First-principles data

Task: estimate the r²SCAN result for orthorhombic ordered Mg2.5Zn2.5Pd (Immm, orthorhombic).
Answer: unscreened Drude ħω_p 5.95 eV, lowest unscreened intraband plasma energy over electric-field directions 5.33 eV, first (lowest) plasmon energy 12.42 eV, localized surface plasmon resonance quality factor −ε1/ε2 at 633 nm 0.84, opaque-surface solar absorptance α_sol 26 % and luminous transmittance of a 10 nm thick film 23 %

Q: What does r2SCAN+rVV10 give for orthorhombic NbO2F5 (Imm2, orthorhombic)?
A: The zz component of the Nb electric-field-gradient tensor in its principal axis system is 21.5 ×10²¹ V/m², the electric field gradient asymmetry η at the niobium nucleus is 0.01, the unsigned quadrupole coupling constant (QCC) of Nb is 166 MHz and the Nb NQR frequency ν_NQR (highest line) is 27.7 MHz.

Task: estimate the r²SCAN result for a nearest-neighbor v_Ga–As_Ga pair in zinc-blende GaAs (F-43m, cubic) (remark: As_Ga–v_Ga can rearrange into a lower defect; v_Ga can rearrange into a lower defect).
Answer: pair binding energy for (As_Ga–v_Ga)[0] from As_Ga[2+] + v_Ga[2-] (positive means attraction) 1.38 eV, pair binding energy for (As_Ga–v_Ga)[-] from As_Ga[+] + v_Ga[2-] (positive means attraction) 1.41 eV and pair binding energy for (As_Ga–v_Ga)[2-] from As_Ga[+] + v_Ga[3-] (positive means attraction) 0.99 eV

Q: What does PET-MAD-S 1.6 (machine-learned potential) give for orthorhombic ordered MgSe0.25S0.25Te0.5 (Ama2, orthorhombic)?
A: The polycrystalline shear wave velocity is 2.174 km s⁻¹ and the Debye temperature from elastic wave velocities is 237.0 K.